Simulation summary

1. Ba$_3$In$_2$(AsO$_4$)$_4$ [P2$_1$/c, #14]: DFT-r2SCAN E above hull 0.0 meV per atom, E$_{coh}$ 4.81 eV atom⁻¹, ρ$_{calc}$ 5.29 g/cm3
2. Na$_4$Pm$_3$PuS$_8$ [R$\bar{3}$m, #166]: DFT-r2SCAN (remark: 4f levels left out) E above hull 0.0 meV per atom, ρ$_{calc}$ 4.44 g/cm3, total magnetic moment without the 4f contribution 5 μB per formula unit
3. Ca2AuP [P21/m]: DFT-r2SCAN E above hull 21 meV per atom, E$_{coh}$ 3.85 eV atom⁻¹, ρ$_{calc}$ 5.41 g/cm3, DFT+SOC formation energy -1.096 eV atom⁻¹
4. ZnTiN$_2$ [I$\bar{4}$2d, #122]: DFT-r2SCAN E above hull 11 meV per atom, E$_{coh}$ 4.99 eV atom⁻¹, ρ$_{calc}$ 4.91 g/cm3
5. SrB$_5$O$_7$F$_3$ [Cmc2$_1$, #36]: DFT-r2SCAN E above hull 0.0 meV per atom, E$_{coh}$ 6.41 eV atom⁻¹, ρ$_{calc}$ 2.94 g/cm3
6. CoMnO$_3$ [C2/m, #12]: r2SCAN+U E above hull 85 meV per atom, ρ$_{calc}$ 5.36 g/cm3
7. Re$_3$Se$_4$Cl [P$\bar{1}$, #2]: r2SCAN+rVV10 E above hull 0.0 meV per atom, E$_{coh}$ 5.09 eV atom⁻¹, ρ$_{calc}$ 8.49 g/cm3, DFT+SOC formation energy -0.543 eV atom⁻¹
8. KPaO$_2$Se [P4mm, #99]: DFT-r2SCAN E above hull 62 meV per atom, E$_{coh}$ 5.88 eV atom⁻¹, ρ$_{calc}$ 5.95 g/cm3, DFT+SOC formation energy -2.810 eV atom⁻¹
9. KCaAcCl6 [P-31c]: r2SCAN+rVV10 E above hull 101 meV per atom, E$_{coh}$ 4.33 eV atom⁻¹, ρ$_{calc}$ 2.92 g/cm3, DFT+SOC formation energy -2.682 eV atom⁻¹
10. Zn$_2$PI [I$\bar{4}$2d, #122]: r2SCAN+rVV10 E above hull 0.0 meV per atom, E$_{coh}$ 2.52 eV atom⁻¹, ρ$_{calc}$ 4.75 g/cm3, DFT+SOC formation energy -0.420 eV atom⁻¹
11. AuBrF$_2$ [C2/m, #12]: r2SCAN+rVV10 E above hull 7 meV per atom, E$_{coh}$ 2.63 eV atom⁻¹, ρ$_{calc}$ 6.72 g/cm3, DFT+SOC formation energy -0.876 eV atom⁻¹
12. Mg3CdTe4 [P-43m]: r2SCAN+rVV10 E above hull 2 meV per atom, E$_{coh}$ 3.00 eV atom⁻¹, ρ$_{calc}$ 4.29 g/cm3, DFT+SOC formation energy -0.890 eV atom⁻¹
13. SrWN3 [C2/m]: DFT-r2SCAN E above hull 71 meV per atom, E$_{coh}$ 5.63 eV atom⁻¹, ρ$_{calc}$ 6.86 g/cm3, DFT+SOC formation energy -0.793 eV atom⁻¹
14. Rb$_2$VCl$_4$F [P4/mmm, #123]: r2SCAN+U+rVV10 E above hull 1 meV per atom, ρ$_{calc}$ 2.90 g/cm3
15. Mn$_3$OF$_5$ [C2/m, #12]: r2SCAN+U E above hull 21 meV per atom, ρ$_{calc}$ 4.08 g/cm3
16. KTlCdBr$_4$ [P2$_1$/m, #11]: r2SCAN+rVV10 E above hull 53 meV per atom, E$_{coh}$ 2.76 eV atom⁻¹, ρ$_{calc}$ 4.73 g/cm3, DFT+SOC formation energy -1.225 eV atom⁻¹
17. La$_2$CuSbS$_5$ [Cmc2$_1$, #36]: DFT-r2SCAN E above hull 92 meV per atom, E$_{coh}$ 4.68 eV atom⁻¹, ρ$_{calc}$ 4.89 g/cm3, DFT+SOC formation energy -1.448 eV atom⁻¹
18. ZnPuF$_6$ [Fm$\bar{3}$m, #225]: DFT-r2SCAN E above hull 90 meV per atom, E$_{coh}$ 4.56 eV atom⁻¹, ρ$_{calc}$ 4.88 g/cm3, DFT+SOC formation energy -3.356 eV atom⁻¹
19. Na5BiO5 [C2/m]: DFT-r2SCAN E above hull 0.0 meV per atom, E$_{coh}$ 3.50 eV atom⁻¹, ρ$_{calc}$ 4.44 g/cm3, DFT+SOC formation energy -1.467 eV atom⁻¹
20. Ca$_3$Ga$_2$O$_6$ [I4/mmm, #139]: DFT-r2SCAN E above hull 68 meV per atom, E$_{coh}$ 5.31 eV atom⁻¹, ρ$_{calc}$ 4.39 g/cm3
21. YbMoO$_4$Cl [P$\bar{1}$, #2]: DFT-r2SCAN E above hull 0.0 meV per atom, E$_{coh}$ 5.46 eV atom⁻¹, ρ$_{calc}$ 5.17 g/cm3, DFT+SOC formation energy -2.573 eV atom⁻¹
22. Rb$_2$UPuO$_6$ [Fm$\bar{3}$m, #225]: DFT-r2SCAN E above hull 50 meV per atom, E$_{coh}$ 5.74 eV atom⁻¹, ρ$_{calc}$ 7.64 g/cm3, DFT+SOC formation energy -3.054 eV atom⁻¹
23. BaSrCa$_5$ [C2/c, #15]: DFT-r2SCAN E above hull 70 meV per atom, E$_{coh}$ 1.97 eV atom⁻¹, ρ$_{calc}$ 2.07 g/cm3
24. NaNpVCl6 [P-31c]: r2SCAN+U E above hull 50 meV per atom, ρ$_{calc}$ 3.63 g/cm3